Computed values

formula	space group	system	theory	wavenumber below which vibrational modes carry 50% of the heat current [cm⁻¹]	wavenumber below which vibrational modes carry 90% of the heat current [cm⁻¹]
MAX-phase Ta2GaC	-	at 600 K	r2SCAN meta-GGA	96	162
rhombohedral GeP	R-3m, no. 166	at 600 K	r2SCAN+rVV10	77	143
alpha-quartz-type BAsO4	-	at 600 K	r2SCAN meta-GGA	75	185
rhombohedral Ti2Ru3As2	R3m, no. 160	at 600 K	r2SCAN meta-GGA	93	185
cubic Cr3B7O13Br boracite	-	at 300 K	r2SCAN+U	74	265
monoclinic Sr2BiScO6	P21/c, no. 14	at 600 K	r2SCAN meta-GGA	52	173
orthorhombic Li4GeO4	Cmcm, no. 63	at 600 K	r2SCAN meta-GGA	86	249
monoclinic Ba3Ca2Si2N6	C2/c, no. 15	at 300 K	r2SCAN meta-GGA	48	197
CaIn2P2	R-3m	at 600 K	r2SCAN+rVV10	46	115
Ca2PF	Pmmn	at 600 K	r2SCAN meta-GGA	94	219
monoclinic Ge2SiAs3	C2/m, no. 12	at 300 K	r2SCAN+rVV10	52	111
kutnohorite CaMn(CO3)2	-	at 600 K	r2SCAN+U	77	219
Ca4Ta2O9	P-3c1	at 600 K	r2SCAN meta-GGA	60	191
rhombohedral MgIn2SnO6	R3, no. 146	at 600 K	r2SCAN meta-GGA	61	118
double perovskite Sr2CrOsO6	R-3, no. 148	at 600 K	r2SCAN+U	102	345
cubic Y2MnS4	Fd-3m, no. 227	at 600 K	r2SCAN meta-GGA	34	99
cubic Ba2TiSnO6	Fm-3m, no. 225	at 300 K	r2SCAN meta-GGA	74	269
monoclinic SmZrF7	P21, no. 4	at 300 K	r2SCAN meta-GGA	60	207
orthorhombic Cu2ZnGeSe2S2	Pmn21, no. 31	at 300 K	r2SCAN meta-GGA	33	64
BaB2Se4	Cc	at 300 K	r2SCAN+rVV10	30	199
monoclinic SrVO(PO4)	C2/c, no. 15	at 300 K	r2SCAN+U	89	453
monoclinic SiSe2	P21/c, no. 14	at 300 K	r2SCAN+rVV10	30	153
AgMgIrF6	P-31c	at 300 K	r2SCAN meta-GGA	45	153
rhombohedral Cu2Cr3GeS8	R-3m, no. 166	at 600 K	r2SCAN meta-GGA	46	98